Computed values

C4CaCo3O12 (#1) by r2SCAN+U → bulk over shear modulus 3.12, longitudinal sound speed 6.81 km/s, transverse sound speed 3.23 km/s, mean sound speed 3.63 km/s, Debye temperature 497 K, minimum lattice thermal conductivity 1.6 W/(m K)